DFT results

## BaAgInSe3 (P21/m)
r2SCAN + SOC results
SOC-corrected r2SCAN band gap: 0.92 eV

## CsMgVF6 (Imma)
Boltzmann equation in r2SCAN+U results
remark: without scattering by spins
lattice thermal conductivity anisotropy κ_max/κ_min at 300 K (r2SCAN+U): 1.3
r2SCAN+U phonon thermal conductivity at 300 K in the direction of poorest heat conduction: 1.45 W/m·K
κ_l,avg (300 K, phonon BTE, r2SCAN+U): 1.65 W/m·K

## Ba2Pd (P4/mmm)
GGA-PBEsol results
bulk modulus K: 21 GPa

## SrCuTeO6 (P312)
r2SCAN+D3(BJ)-ATM results
mean density of states in a window of roughly ±0.4 eV centred on E_F: 0.286 states/eV per atom
spin polarization near E_F: 92.15 %
maximum site-projected spin moment: 0.543 Bohr magnetons